{"formula": "Cs2MgZn2S4", "sg": "C2/m", "xc": "r2SCAN+rVV10 shifted to the HSE06 gap", "RI (long-wavelength limit)": 2.14, "optical permittivity ε_opt": 4.56, "real refractive index (589 nm)": 2.21, "Δn (long-wavelength limit)": 0.055, "birefringence at 589 nm": 0.062, "Abbe no.": 21}
{"formula": "TlHfS2Cl", "sg": "P21/m", "case": "uniaxial strain ∥ [010]: +1.5%", "xc": "OFR2", "theoretical electronic band gap [eV]": 1.46}
{"formula": "ordered Mg0.2Hg0.8Se", "sg": "F222", "case": "point defect P_Se (site 1 of 3), 1 of 15 replaced", "xc": "PBEsol", "theoretical energy gap between occupied and unoccupied states [eV]": 0.000}
{"formula": "delafossite palladium cobaltate", "xc": "r2SCAN", "formation enthalpy [eV atom⁻¹]": -1.07}